First-principles data

Formula; Space group; Functional; ΔE_f [eV atom⁻¹]
Cs2UI6; Fm-3m, No. 225; r²SCAN+U; -1.48